Simulation summary

Calculations on SrLu$_2$Po$_4$ (P2/m) with r2SCAN+rVV10 yield a mass density of 8.09 g/cm^3, an E$_{hull}$ (compound itself excluded from the hull) of 23 meV/atom and an E$_{coh}$ of 4.32 eV atom⁻¹. Calculations on Ca$_9$Ag$_2$Al$_7$ (Pmmm) with DFT-r2SCAN yield a mass density of 2.30 g/cm^3, an E$_{coh}$ of 2.93 eV atom⁻¹ and a density of states at the Fermi energy of 0.574 per eV per atom. With r2SCAN+rVV10, we obtain for K2UTe3 (C2/m) a mass density of 5.18 g/cm^3, an E$_{hull}$ (compound itself excluded from the hull) of -48 meV/atom and an E$_{coh}$ of 3.79 eV atom⁻¹. With r2SCAN+rVV10, we obtain for Cu2TiTe3 (C2/m) a mass density of 6.67 g/cm^3, an E$_{hull}$ (compound itself excluded from the hull) of -31 meV/atom, an E$_{coh}$ of 3.93 eV atom⁻¹ and a density of states at the Fermi energy of 0.05 per eV per atom. With r2SCAN+rVV10, we obtain for ZnTlP (P6$_3$/mmc) a mass density of 7.23 g/cm^3, an E$_{hull}$ (compound itself excluded from the hull) of 64 meV/atom, an E$_{coh}$ of 2.65 eV atom⁻¹ and a density of states at the Fermi energy of 0.09 per eV per atom. With DFT-r2SCAN, we obtain for CaLuAlO$_4$ (C2/m) a mass density of 6.62 g/cm^3 and an E$_{coh}$ of 6.52 eV atom⁻¹. With DFT-r2SCAN, we obtain for Al₅CePd₃ (Cmcm) a mass density of 5.97 g/cm^3, an E$_{hull}$ (compound itself excluded from the hull) of 84 meV/atom, an E$_{coh}$ of 4.54 eV atom⁻¹ and a density of states at the Fermi energy of 0.42 per eV per atom. With DFT-r2SCAN, we obtain for LaMgNi4 (F-43m) a mass density of 7.48 g/cm^3, an E$_{hull}$ (compound itself excluded from the hull) of -12 meV/atom, an E$_{coh}$ of 4.27 eV atom⁻¹ and a density of states at the Fermi energy of 0.63 per eV per atom. With r2SCAN+U+rVV10, we obtain for TlMnCrI6 (P-31c) a mass density of 5.62 g/cm^3. Calculations on Nb3IrB3 (C2/m) with DFT-PBE yield a mass density of 10.04 g/cm^3, an E$_{hull}$ (compound itself excluded from the hull) of 44 meV/atom, an E$_{coh}$ of 7.44 eV atom⁻¹ and a density of states at the Fermi energy of 0.43 per eV per atom. With DFT-r2SCAN, we obtain for CuIrO$_2$ (R-3m) a mass density of 9.78 g/cm^3 and an E$_{coh}$ of 4.74 eV atom⁻¹. Calculations on Cu$_2$Ge (P4/nmm) with DFT-r2SCAN yield a mass density of 8.16 g/cm^3, an E$_{hull}$ (compound itself excluded from the hull) of 81 meV/atom, an E$_{coh}$ of 3.81 eV atom⁻¹ and a density of states at the Fermi energy of 0.34 per eV per atom. Calculations on CrTiS2 (P63/mmc) with DFT-r2SCAN yield a mass density of 4.46 g/cm^3, an E$_{coh}$ of 4.76 eV atom⁻¹ and a density of states at the Fermi energy of 0.34 per eV per atom. Measurements on LiCoO2 (R-3m) find a density of 5.1 g/cm³. Calculations on O4-LiCoO2 (P63mc) (no spin) with r2SCAN+U yield a mass density of 4.89 g/cm^3. With DFT-r2SCAN, we obtain for Sc$_3$OsC$_4$ (Immm) a mass density of 6.72 g/cm^3, an E$_{hull}$ (compound itself excluded from the hull) of 2 meV/atom, an E$_{coh}$ of 6.88 eV atom⁻¹ and a density of states at the Fermi energy of 0.29 per eV per atom. With DFT-r2SCAN, we obtain for CaEu$_2$H$_4$Br$_2$ (I4/mmm) a mass density of 5.08 g/cm^3, an E$_{hull}$ (compound itself excluded from the hull) of 14 meV/atom and an E$_{coh}$ of 3.30 eV atom⁻¹. Measurements on YSb (Fm-3m) find a density of 5.97 g/cm³ (298 K) and a cohesive energy of 911 kJ/mol (heats of formation). With r2SCAN+rVV10, we obtain for YSb (P63/mmc) a mass density of 5.96 g/cm^3, an E$_{hull}$ (compound itself excluded from the hull) of 200 meV/atom, an E$_{coh}$ of 4.77 eV atom⁻¹ and a density of states at the Fermi energy of 0.26 per eV per atom. Calculations on LaNi$_8$BeSi$_4$ (I4/mcm) with DFT-r2SCAN yield a mass density of 7.16 g/cm^3, an E$_{hull}$ (compound itself excluded from the hull) of 6 meV/atom, an E$_{coh}$ of 5.17 eV atom⁻¹ and a density of states at the Fermi energy of 0.69 per eV per atom. Calculations on NiCr$_3$O$_6$ (P1) with r2SCAN+U yield a mass density of 5.35 g/cm^3. In the lab, TiH2 (I4/mmm) shows a density of 3.9 g/cm³ (tetragonal) and a = 4.44 Å (ε, face-centred tetragonal, face-centred tetragonal cell, cathodically formed hydride layer). Calculations on epsilon-titanium dihydride (I4/mmm) with DFT-PBEsol yield a mass density of 3.967 g/cm^3, a mean nearest-neighbour distance of 1.895 Å, a cell parameter a of 3.173 Å, a cell parameter along the c axis of 4.148 Å and an average Ti-site bond length (8 nearest neighbors) of 1.895 Å. When FeNi3 (Pm-3m) is measured, a = 3.55 Å (cP4). With DFT-PBEsol, we obtain for L12 FeNi$_3$ (Pm-3m) a mass density of 9.074 g/cm^3, a mean nearest-neighbour distance of 2.467 Å, a cell parameter a of 3.488 Å and an average Fe-site bond length (12 nearest neighbors) of 2.467 Å. With DFT-r2SCAN, we obtain for LiTlCaO$_3$ (C2/m) a mass density of 6.53 g/cm^3, an E$_{hull}$ (compound itself excluded from the hull) of 20 meV/atom and an E$_{coh}$ of 4.28 eV atom⁻¹. With DFT-r2SCAN, we obtain for CaIn7Ga (Fmm2) a mass density of 6.63 g/cm^3, an E$_{coh}$ of 2.56 eV atom⁻¹ and a density of states at the Fermi energy of 0.49 per eV per atom. Calculations on NiFeO(PO4) (C2/c) with r2SCAN+U yield a mass density of 4.29 g/cm^3 and an E$_{hull}$ (compound itself excluded from the hull) of 12 meV/atom. Calculations on Al2ScInN4 (P4mm) with DFT-r2SCAN yield a mass density of 5.402 g/cm^3, a mean nearest-neighbour distance of 2.010 Å, a cell parameter a of 3.108 Å, a cell parameter along the c axis of 8.585 Å and an average Al-site bond length (6 nearest neighbors) of 2.127 Å. When GaTeCl (phase not stated) is measured, the density is 4.17 g/cm³. With r2SCAN+rVV10, we obtain for GaTeCl (Pnnm) a mass density of 4.49 g/cm^3, an E$_{hull}$ (compound itself excluded from the hull) of -54 meV/atom and an E$_{coh}$ of 3.16 eV atom⁻¹. With DFT-PBE, we obtain for Ti3BeBO (Cmcm) a mass density of 4.52 g/cm^3, an E$_{hull}$ (compound itself excluded from the hull) of 31 meV/atom, an E$_{coh}$ of 6.02 eV atom⁻¹ and a density of states at the Fermi energy of 0.30 per eV per atom. As measured, VS (phase not stated) has a density of 4.89 g/cm³ (specific gravity). With r2SCAN+rVV10, we obtain for VS (Cmcm) a mass density of 4.44 g/cm^3, an E$_{hull}$ (compound itself excluded from the hull) of 5 meV/atom and an E$_{coh}$ of 5.34 eV atom⁻¹. Calculations on LiCdFeF$_6$ (P-31c) with r2SCAN+U yield a mass density of 4.43 g/cm^3. With DFT-PBE, we obtain for MnAu$_3$ (I4/mmm) a mass density of 15.54 g/cm^3, an E$_{hull}$ (compound itself excluded from the hull) of 21 meV/atom, an E$_{coh}$ of 3.32 eV atom⁻¹ and a density of states at the Fermi energy of 0.44 per eV per atom. Calculations on AgNi$_2$O$_4$ (P2/m) with DFT-r2SCAN yield a mass density of 5.83 g/cm^3, an E$_{hull}$ (compound itself excluded from the hull) of -6 meV/atom, an E$_{coh}$ of 4.21 eV atom⁻¹ and a density of states at the Fermi energy of 0.07 per eV per atom. With DFT-r2SCAN, we obtain for K$_3$Bi$_2$(PO$_4$)$_3$ (C2/c) a mass density of 4.79 g/cm^3, an E$_{hull}$ (compound itself excluded from the hull) of -9 meV/atom and an E$_{coh}$ of 4.83 eV atom⁻¹.